OsReTi2 (Fm-3m, cubic) was studied in r2SCAN meta-GGA, where its E_f equals -0.6 eV/atom.
Be2MgSe3 (Cc, monoclinic) was studied in PET-MAD-S 1.6 (machine-learned potential), where its E_f equals -1.1 eV/atom.
Within RPA@r2SCAN, PbHgS (P3m1, trigonal) (remark: doubtful: it includes the strain energy of another functional's geometry) is found to have an E_f of -0.3 eV/atom.
orthorhombic SiP2 (Pbam) was studied in r2SCAN+rVV10, where its E_f equals -0.1 eV/atom.
A15 SnV3 was studied in SCAN, where its E_f equals -0.2 eV/atom. As measured, SnV3 (Pm-3n) has a formation enthalpy of -66.9 kJ/mol, or -0.173 eV/atom (cubic, 298 K).
Within r2SCAN+rVV10, Mn2Zn4Ba2As2Te5 (I-4m2, tetragonal) is found to have an E_f of -0.9 eV/atom.
Mg3Cu2Ga4 (C2/m) was studied in r2SCAN meta-GGA, where its E_f equals -0.1 eV/atom.
Within r2SCAN+SOC, GaIn3Sb4 (P-4m2, tetragonal) is found to have an E_f of -0.2 eV/atom.
Within PET-OMat-S (machine-learned potential), Ba2SrCdTe4 (P2/m) is found to have an E_f of -1.3 eV/atom.
Within DFT-LDA, CrNa3Br6 (P-31c, trigonal) (remark: doubtful: it includes the strain energy of another functional's geometry) is found to have an E_f of -1.5 eV/atom.
Zn2PbK2S4 (C2/m, monoclinic) was studied in r2SCAN+rVV10, where its E_f equals -1.0 eV/atom.
Within r2SCAN+rVV10, La3AsP2 (I4/mmm, tetragonal) is found to have an E_f of -1.8 eV/atom.